Calculated properties

## Ba6Pd2P in Pnnm
r2SCAN results
total magnetic moment: 0.84 μB/formula unit

## KLaCr$_2$O$_6$ in P4/mmm
HSE06 results
remark: another spin order may be lower
total magnetic moment: 4.0 μB/formula unit

## rock-salt erbium antimonide
LDA results
remark: other calculations of this phase find no net moment
total magnetic moment: 2.63 μB/formula unit

## La₄AuTe₃ in Pm3̄m, #221
r2SCAN+rVV10 results
total magnetic moment: 0.00 μB/formula unit